First-principles data

When the lanthanum europium tin nitride LaEu₂SnN (space group #123) is calculated with r2SCAN+rVV10, the 2p-projected electron count per N site in the occupied bands is 4.0 and the occupied N 2p band centre relative to EF is -2.67 eV.